Simulation summary

- BaAu (#225): r2SCAN meta-GGA imaginary part of the dielectric constant due to interband transitions at 3 eV 0.09, imaginary part of the dielectric constant due to interband transitions at 5 eV 6.6
- SrMgAl4 (P6/mmm), on the lattice of SrMgGa4: PBEsol+D3 N(E) within ~0.2 eV of E_F 0.453 states/eV per atom